Computed values

crystal & symmetry & system & theory & avg. phonon linewidth/frequency (300 K, BTE, ML potential) [%] \\
\hline
rhombohedral HfCu4Se4 & R3m & temperature: 300 & Boltzmann equation in PET-MAD, on a structure that the potential relaxed and DFT didn't & 8.93 \\
K12Cu5V6O24 & C2 & temperature: 300 & Boltzmann equation in PET-MAD, on a structure that the potential relaxed and DFT didn't & 15.08 \\